DFT results

crystal	symmetry	functional	result
orthorhombic PdRbCs	Pnma	DFT-r2SCAN	unit cell volume 500.4 Å³; number of atoms in the cell 12
Sr2PtZn4Ga3	P-4m2	DFT-r2SCAN	unit cell volume 199.6 Å³; number of formula units Z 1
cubic ZnTlMg2	F-43m	DFT-PBE	unit cell volume (16 atoms) 359.0 Å³; volume per atom 22.44 Å³
Tl2Nb4O11	C2/c	r2SCAN+rVV10	unit cell volume (Z = 4) 862.2 Å³; volume per atom 12.68 Å³
orthorhombic PdSr2O4	Cmmm	AM05	unit cell volume (14 atoms) 232.6 Å³
orthorhombic Sn3PtLa2	Imm2	DFT-PBEsol	unit cell volume (12 atoms) 327.9 Å³
CeCu4Hg	F-43m	DFT-r2SCAN	unit cell volume (24 atoms) 376.3 Å³; volume per atom 15.68 Å³
cubic GaRh2Mn	Fm-3m	DFT-r2SCAN	unit cell volume (16 atoms) 219.0 Å³; volume per atom 13.69 Å³
rhombohedral Ti3MnS6	R-3	r2SCAN+rVV10	unit cell volume (hexagonal axes) 538.5 Å³; number of atoms in the cell 30; volume per atom 17.95 Å³
La2Ag3Al4Ge	P-4m2	DFT-PBEsol	unit cell volume 205.4 Å³; number of formula units Z 1
tetragonal Au2Hf	I4/mmm	DFT-PBEsol	unit cell volume (6 atoms) 107.8 Å³
tetragonal Bi4Hf5	I4/m	PET-OMat-S (machine-learned potential)	unit cell volume 471.7 Å³; number of formula units Z 2; volume per atom 26.20 Å³
CTiO4	Pmn21	DFT-PBE	unit cell volume (12 atoms) 163.7 Å³; volume per atom 13.64 Å³
orthorhombic PbMg3Se2Te2	Fmm2	DFT-r2SCAN	unit cell volume (Z = 4) 1039 Å³
cubic AgPdZrMg	F-43m	TM	unit cell volume (16 atoms) 286.0 Å³
tetragonal NbTaNa2O6	P4/m	MACE-MPA-0 (machine-learned potential)	unit cell volume 123.8 Å³; number of formula units Z 1
monoclinic Zn3Sr2BaO6	C2	DFT-r2SCAN	unit cell volume (Z = 2) 376.7 Å³; volume per atom 15.70 Å³
MgBe2Zn2Se5	R3m	PBEsol+D3(BJ)	unit cell volume (hexagonal axes) 606.6 Å³; number of formula units Z 3
CaMgTi2O6	Pmn21	DFT-PBEsol	unit cell volume (20 atoms) 209.0 Å³
Mg2Zn2SeS3	C2	DFT-PBEsol	unit cell volume 346.2 Å³; number of formula units Z 2; volume per atom 21.64 Å³
WO3	P4/nmm	MACE-MPA-0 (machine-learned potential)	unit cell volume (Z = 2) 115.7 Å³
monoclinic Ni3Pt2PdCo3Fe3	Pm	DFT-PBEsol	unit cell volume (Z = 1) 142.5 Å³
Ca10Sb4O3	I4/mmm	r2SCAN+rVV10	unit cell volume (Z = 2) 789.8 Å³; volume per atom 23.23 Å³
cubic Th3Ce	Pm-3m	DFT-PBE	unit cell volume 124.1 Å³; number of atoms in the cell 4